First-principles data

MgZn<sub>2</sub>BeO<sub>4</sub> (101) surface (I-42m), half a layer of Be termination above O by DFT-r2SCAN → depth of empty surface states below the conduction band minimum 0.25 eV, isotropic surface stress f (tensile positive) 0.3 N/m
MgGa<sub>2</sub>TeO<sub>6</sub> (11-1) surface (C2/c), GaO termination above MgO by DFT-r2SCAN → depth of empty surface states below the conduction band minimum 0.11 eV, isotropic surface stress f (tensile positive) -0.4 N/m
Pd<sub>2</sub>P<sub>2</sub>O<sub>7</sub> (100) surface (C2/c), half a layer of Pd termination above O by DFT-r2SCAN → depth of empty surface states below the conduction band minimum 0.28 eV, isotropic surface stress f (tensile positive) -1.2 N/m